Calculated properties

- CaCo3Cu5 (P3m1, trigonal): PET-OMat, harmonic, on a structure that the potential relaxed and DFT didn't upper-to-lower edge frequency ratio of the lowest phonon band gap (machine-learning potential, 1 if no gap) 1, MLIP zero-point energy E_ZPE 30.5 meV/atom, vibrational entropy at 298 K by a learned potential 297.9 J/(mol K)
- NiRhSe4 (P2/m, monoclinic): r2SCAN+rVV10 E_above_hull 26 meV/atom, atomization energy per atom 4.00 eV/atom, electronic DOS g(EF) 0.31 per eV per atom, bare Sommerfeld coefficient 4.44 mJ/(mol K²), density ρ 7.06 g/cm^3
- SrYCuSe2S (Cmcm): DFT-r2SCAN Cv(50 K) 53.4 J/(mol K), Cv(100 K) 104.4 J/(mol K), Cv(200 K) 135.0 J/(mol K), Cv(298 K) 142.8 J/(mol K), Cv(600 K) 147.6 J/(mol K), Cv(1000 K) 148.8 J/(mol K)
- Nb2Co3Al3 (P4mm, tetragonal): PBEsol+DMFT Sommerfeld parameter γ 19.704 mJ/(mol K²)
- SrPd2Al (Pmmn, orthorhombic): DFT-r2SCAN E_above_hull 9 meV/atom, atomization energy per atom 4.18 eV/atom, electronic DOS g(EF) 0.32 per eV per atom, bare Sommerfeld coefficient 3.00 mJ/(mol K²), density ρ 6.15 g/cm^3
- CaPrCo4P4 (P4/mmm): r2SCAN, harmonic, at constant volume r²SCAN-calculated harmonic lattice heat capacity Cv at 298 K 220 J/(mol K)
- A15 chromium metal (Cr): DFT-r2SCAN Cv(50 K) 1.8 J/(mol K), Cv(100 K) 9.5 J/(mol K), Cv(200 K) 18.9 J/(mol K), Cv(298 K) 21.9 J/(mol K), Cv(600 K) 24.1 J/(mol K), Cv(1000 K) 24.7 J/(mol K) [observed: Cr (bcc, Im-3m): heat capacity = 23.3 J/(mol K) (298 K)]
- Sr2Cu3O5 (Cmmm, orthorhombic): DFT-r2SCAN density at room temperature 5.55 g/cm^3, static-lattice bulk modulus 103 GPa, inverse compressibility at 0 K 100 GPa, inverse compressibility at room temperature 98 GPa, heat capacity Cp at room temperature 214 J/(mol K), specific heat capacity at room temperature 0.480 J/g·K